* orthorhombic Zr<sub>6</sub>Zn<sub>5</sub>Al in Immm: r2SCAN meta-GGA energy above the convex hull 34 meV per atom, E<sub>coh</sub> per atom 4.09 eV atom⁻¹, N(E<sub>F</sub>) 0.54 per eV per atom, γ<sub>bare</sub> 15.1 mJ/(mol K²), crystallographic density D<sub>x</sub> 6.73 g cm⁻³
* monoclinic TiVSe<sub>4</sub> in C2/m: r2SCAN+rVV10 energy above the convex hull 12 meV per atom, E<sub>coh</sub> per atom 4.51 eV atom⁻¹, N(E<sub>F</sub>) 0.27 per eV per atom, γ<sub>bare</sub> 3.78 mJ/(mol K²), crystallographic density D<sub>x</sub> 5.41 g cm⁻³
* Nb4Al3 in I4/mmm: PBEsol+DMFT electronic specific heat coefficient 16.968 mJ/(mol K²)
* Cu<sub>4</sub>Al alloyed with Co at 3 of 16 Cu positions: r2SCAN meta-GGA (remark: it fails the test of stability) relative formation volume -0.678 %, enthalpy of formation from the elements -0.0570 eV/atom, energy relative to the lowest-energy decomposition products 0.15 eV/atom
* Li2PbBiCl8 in P2/m: r2SCAN+rVV10 energy above the convex hull 73 meV per atom, E<sub>coh</sub> per atom 3.04 eV atom⁻¹, N(E<sub>F</sub>) 0.16 per eV per atom, γ<sub>bare</sub> 4.7 mJ/(mol K²), crystallographic density D<sub>x</sub> 3.93 g cm⁻³, spin-orbit-corrected formation energy per atom -1.369 eV atom⁻¹
* rhombohedral CuNiAl<sub>12</sub> in R-3: PBEsol+DMFT electronic specific heat coefficient 13.43 mJ/(mol K²)
* rhombohedral Ca<sub>6</sub>Al<sub>7</sub> in R-3m: r2SCAN meta-GGA energy above the convex hull 94 meV per atom, E<sub>coh</sub> per atom 3.11 eV atom⁻¹, N(E<sub>F</sub>) 0.54 per eV per atom, γ<sub>bare</sub> 16.6 mJ/(mol K²), crystallographic density D<sub>x</sub> 2.24 g cm⁻³
* ScFe2Si2 in Pbcm: PBEsol+DMFT at 600 K with a fixed double counting magnetic-ion contribution to the states at the poorer edge of the DMFT gap (0 if there is no gap or a wide band sets it) 0.00 %, electronic heat capacity coefficient by DMFT 42.5 mJ/(mol K²)
* Co5RuGa6 in Cmmm: r2SCAN meta-GGA energy above the convex hull 24 meV per atom, E<sub>coh</sub> per atom 4.13 eV atom⁻¹, N(E<sub>F</sub>) 0.21 per eV per atom, γ<sub>bare</sub> 5.9 mJ/(mol K²), crystallographic density D<sub>x</sub> 9.43 g cm⁻³
* orthorhombic U<sub>3</sub>Ni<sub>4</sub>P<sub>4</sub> in Immm: r2SCAN meta-GGA energy above the convex hull 22 meV per atom, E<sub>coh</sub> per atom 5.37 eV atom⁻¹, N(E<sub>F</sub>) 0.90 per eV per atom, γ<sub>bare</sub> 23.3 mJ/(mol K²), crystallographic density D<sub>x</sub> 10.22 g cm⁻³, spin-orbit-corrected formation energy per atom -0.959 eV atom⁻¹
* tetragonal YFeIrSi<sub>2</sub> in I-4m2: r2SCAN meta-GGA energy above the convex hull 11 meV per atom, E<sub>coh</sub> per atom 5.92 eV atom⁻¹, N(E<sub>F</sub>) 0.47 per eV per atom, γ<sub>bare</sub> 5.50 mJ/(mol K²), crystallographic density D<sub>x</sub> 8.27 g cm⁻³, spin-orbit-corrected formation energy per atom -0.860 eV atom⁻¹
* orthorhombic Fe<sub>2</sub>Rh<sub>5</sub>Sn in Pbam: r2SCAN meta-GGA energy above the convex hull 49 meV per atom, E<sub>coh</sub> per atom 5.19 eV atom⁻¹, N(E<sub>F</sub>) 0.45 per eV per atom, γ<sub>bare</sub> 8.40 mJ/(mol K²), crystallographic density D<sub>x</sub> 10.78 g cm⁻³, spin-orbit-corrected formation energy per atom -0.210 eV atom⁻¹
* ScNbGe, (001) thin film, thickness t ≈ 7 Å (ordered-cell indices), As substitution at the outermost Sc sites: PBEsol+DMFT electronic specific heat coefficient 2.232 mJ/(mol K²)
* tetragonal HfTaMn<sub>2</sub> in P4/mmm: r2SCAN meta-GGA energy above the convex hull 100 meV per atom, E<sub>coh</sub> per atom 5.24 eV atom⁻¹, N(E<sub>F</sub>) 0.52 per eV per atom, γ<sub>bare</sub> 4.88 mJ/(mol K²), crystallographic density D<sub>x</sub> 13.15 g cm⁻³, spin-orbit-corrected formation energy per atom -0.059 eV atom⁻¹
* Rh4Pt5Cu in P4/mmm: r2SCAN meta-GGA energy above the convex hull 22 meV per atom, E<sub>coh</sub> per atom 5.46 eV atom⁻¹, N(E<sub>F</sub>) 1.17 per eV per atom, γ<sub>bare</sub> 27.6 mJ/(mol K²), crystallographic density D<sub>x</sub> 16.77 g cm⁻³, spin-orbit-corrected formation energy per atom -0.054 eV atom⁻¹
* ScNi2P2 in P-3m1: r2SCAN meta-GGA min. optical phonon freq. at Γ (imag. as negative) 144.6 cm⁻¹, isotropically averaged linear thermal expansion coefficient (TEC) at 300 K 10.56 ppm/K, mean Gruneisen parameter ⟨γ⟩ (300 K) 1.713, C<sub>p</sub>(300 K) 114.10 J/(mol K), S_298.15 127.20 J/(mol K)